Calculated properties

compound, symmetry, theory, remark, result
Ba3Al3Si2GeH3, R3, PBEsol, -, "unit cell volume (hexagonal axes, Z = 3) 735.0 Å³; volume per atom 20.42 Å³"
Sr6CuN, C2/m, PBEsol, -, unit cell volume (Z = 2) 597.4 Å³; volume per atom 37.34 Å³
IrAl2, I4/mmm, r2SCAN, -, unit cell volume (6 atoms) 84.87 Å³; volume per atom 14.14 Å³
NiAgSn, I4/mmm, MACE-MPA-0 (machine-learned potential), -, unit cell volume (Z = 4) 214.5 Å³
Pt5CuP, P4/mmm, MS1, -, unit cell volume (7 atoms) 101.0 Å³
SrCu4Si2, I4/mcm, r2SCAN, -, unit cell volume (28 atoms) 428.1 Å³
V2CP, P4/mmm, PET-MAD-S 1.6 (machine-learned potential), -, unit cell volume (4 atoms) 46.09 Å³; volume per atom 11.52 Å³
BaCr2O4, Imma, r2SCAN, not the ground state, unit cell volume 371.5 Å³; number of atoms in the cell 28
Li2MgHgN2, R3m, PET-OMat-S (machine-learned potential), -, unit cell volume (hexagonal axes) 217.3 Å³; number of formula units Z 3
RhAgCuIn, Pmmm, AM05, -, unit cell volume 60.88 Å³; number of atoms in the cell 4
ordered HfSn0.5Si0.5O4, I-4m2, PET-OMAD-S (machine-learned potential), -, unit cell volume (24 atoms) 284.2 Å³
W, Im-3m, GFN1-xTB (tight binding), -, unit cell volume 34.18 Å³; number of atoms in the cell 2
Li2In2Se3Te, C2, r2SCAN, -, unit cell volume 447.4 Å³; number of formula units Z 2; volume per atom 27.96 Å³
GaAl4N5, R3m, HSE06, -, unit cell volume (hexagonal axes) 636.0 Å³; number of formula units Z 6
YInGe2O7, C2, SevenNet-0+D3(BJ) (machine-learned potential), -, unit cell volume (Z = 2) 300.1 Å³
Ca2SbCl, P3m1, PET-MAD-S 1.6 (machine-learned potential), -, unit cell volume 136.5 Å³; number of formula units Z 1; volume per atom 34.13 Å³
YbCuGe, P63/mmc, r2SCAN, -, unit cell volume (Z = 2) 114.7 Å³; volume per atom 19.12 Å³
Mn4Pd5Zn, P4/mmm, r2SCAN, -, unit cell volume 145.5 Å³; number of atoms in the cell 10
Mn2GaC, C2/m, HSE06, doubtful, unit cell volume 99.48 Å³; number of atoms in the cell 8
ScHfOs2, Fm-3m, r2SCAN, -, unit cell volume (Z = 4) 267.0 Å³; volume per atom 16.69 Å³
V13Mo3, Amm2, r2SCAN, -, unit cell volume 440.3 Å³; number of formula units Z 2
ZrWO5, I4mm, PET-MAD-S 1.6 (machine-learned potential), -, unit cell volume 271.2 Å³; number of formula units Z 2
Co2MnSiO6, P2/c, r2SCAN+U, -, unit cell volume 427.6 Å³; number of atoms in the cell 40
C2H3P, Cmc21, PET-MAD-S 1.6+D3(BJ) (machine-learned potential), -, unit cell volume (24 atoms) 309.5 Å³